Simulation summary

Within r2SCAN, Sr₂Pd₆Ge(221) in C2/m, #12 is found to have a work function of 3.6 eV. Mn at the Cu position in NaCuTiS₃ in Pnma, #62 was studied in r2SCAN with HSE06 band edges (remark: further charges may be stable), where its zero phonon line (hole capture at charge 0) equals 0.73 eV, its relaxation energy (hole capture at charge 0) equals 0.34 eV, its mean phonon energy (hole capture at charge 0) equals 31 meV, its lower bound on the Huang Rhys factor (hole capture at charge 0) equals 11.0, its classical barrier to nonradiative capture (hole capture at charge 0) equals 0.12 eV and its emission peak if radiative (hole capture at charge 0) equals 0.40 eV.